First-principles data

We ran PBEsol on Ti2Li (space group P6_3/mmc, hexagonal) and found that its lowest ω_opt(Γ) (< 0 if imaginary) is 40.27 1/cm.

When CsPtPb (space group P2_1/m, monoclinic) is calculated with PBEsol with the coupling to phonons, the Sommerfeld coefficient is 4.85 mJ/(mol K²).

When Mn2FeGe (space group I4/mmm, tetragonal) is calculated with r²SCAN, the D_calc is 7.62 g/cm3, the decomposition energy ΔE_d (compound minus competing phases) is 63 meV/atom, the E_coh is 3.83 eV atom⁻¹ and the DOS at E_F is 0.34 per eV per atom.

When Nb2AlB3 (space group P6/mmm, hexagonal) is calculated with LDA, the D_calc is 6.42 g/cm3 and the DOS at E_F is 0.37 per eV per atom.

We ran r²SCAN on BeMnAl2O6 (space group P-1, triclinic) and found that its mean atomic volume is 8 Å3/atom.

We ran r2SCAN+rVV10 on RbFeSe2 (space group P4_2/mmc, tetragonal) and found that its magnetization M is 0.0 μ_B/atom.

When YTiSeS (space group P63mc) is calculated with PBE, the G is 54 GPa and the Young's modulus E is 137 GPa.

When Pb2Mn3O8 (space group C2/m) is calculated with r2SCAN+U, the largest local moment is 2.64 Bohr magnetons, the volume magnetization μ_0M is 0.60 T and the lowest energy among non-FM spin configurations, referenced to FM is 1 meV per magnetic atom.